Crystal; Symmetry; Functional; Result
Zr6Ta3Mo2C9; I4/mmm; DFT-r2SCAN; "cell volume 519.2 Å³; number of formula units Z 2"
NbIr2Pt; P4/mmm; MACE-MPA-0 (machine-learned potential); "unit cell volume (Z = 1) 61.43 Å³; volume per atom 15.36 Å³"
Na3Si17; Fd-3m; PBE+D3; unit cell volume (160 atoms) 3133 Å³
Cd3ZnS2Se2; P3m1; PET-OMat-S (machine-learned potential); "conventional cell volume (8 atoms) 211.5 Å³; volume per atom 26.44 Å³"
(H3O)GeF5; P2_1; DFT-r2SCAN; "volume of the unit cell (Z = 2) 221.0 Å³; volume per atom 11.05 Å³"
ordered Hf0.5Ti0.5O2; C2/c; DFT-r2SCAN; unit-cell volume (24 atoms) 251.8 Å³
V6Pd3Ni2Ag; C2/m; DFT-PBEsol; "unit cell volume (Z = 2) 313.9 Å³; volume per atom 13.08 Å³"
MgCdHf2O6; Amm2; DFT-PBEsol; "conventional cell volume 231.7 Å³; number of formula units Z 2; volume per atom 11.59 Å³"
Cu3TaTe2Se2; Cmm2; DFT-HSE06; cell volume V (Z = 2) 409.1 Å³
Na3LaAs2; P-3m1; DFT-r2SCAN; "volume of the conventional unit cell 143.8 Å³; number of atoms in the cell 6"
AgAuIn8; C222; DFT-PBEsol; "unit cell volume 486.4 Å³; number of atoms in the cell 20"
YScSe2; P6_3/mmc; DFT-r2SCAN; "conventional cell volume 180.3 Å³; number of atoms in the cell 8; volume per atom 22.54 Å³"
ordered MgZn0.25Cd0.75In; P-43m; HSE12s; cell volume V (12 atoms) 298.0 Å³
K2RbYI6; R3; DFT-r2SCAN; "volume of the unit cell (hexagonal axes) 1483 Å³; number of formula units Z 3; volume per atom 49.44 Å³"
Lu3Cu3Sb4; I-43d; DFT-r2SCAN; volume of the conventional unit cell (40 atoms) 845.6 Å³
hexagonal LaH3O3; P63/m; r2SCAN+D3(BJ)+SOC; conventional cell volume (14 atoms) 140.5 Å³
Na2LaSbTe3S; Pm; r2SCAN+D3(BJ)+SOC; unit cell volume (8 atoms) 244.9 Å³
TiWN; P3m1; SevenNet-0 (machine-learned potential); unit cell volume (Z = 1) 35.84 Å³
LaY; Fd-3m; DFT-r2SCAN; "unit cell volume (32 atoms) 1117 Å³; volume per atom 34.92 Å³"
ordered ScPt2Zn0.5Cd0.5; Cmmm; MACE-MPA-0 (machine-learned potential); "cell volume V 268.3 Å³; number of atoms in the cell 16"
InAlPSb; P222_1; MACE-MPA-0 (machine-learned potential); "cell volume 221.7 Å³; number of formula units Z 2; volume per atom 27.72 Å³"
Cd5TeSe4; P3m1; DFT-r2SCAN; "unit-cell volume 601.6 Å³; number of formula units Z 2"
BaLa2Sb2; P4/mbm; r2SCAN+rVV10; "cell volume 348.6 Å³; number of formula units Z 2"
AgCuI2; P3m1; DFT-r2SCAN; volume of the conventional unit cell (Z = 1) 124.2 Å³
Ni6HfAl; P-6m2; DFT-HSE06; unit-cell volume (8 atoms) 94.85 Å³
VRu4Ge3; I4/mmm; PET-OMat-S (machine-learned potential); unit-cell volume (16 atoms) 221.9 Å³
CsAlSe2; C2/c; DFT-PBEsol; volume of the unit cell (Z = 4) 531.4 Å³
Pb4HfTi3O12; I4mm; DFT-HSE06; "volume of the unit cell 544.0 Å³; number of formula units Z 2; volume per atom 13.60 Å³"
Sr2PdZn; R3m; DFT-r2SCAN; unit cell volume (hexagonal axes, 12 atoms) 400.6 Å³
MnIr2Si; Fm-3m; DFT-r2SCAN; cell volume V (Z = 4) 215.3 Å³
Ac5GaTe4; I4/m; r2SCAN+rVV10; "volume of the unit cell (20 atoms) 743.8 Å³; volume per atom 37.19 Å³"
Ca2TiSnPN3; Pm; MACE-MPA-0 (machine-learned potential); "volume of the conventional unit cell (8 atoms) 119.6 Å³; volume per atom 14.94 Å³"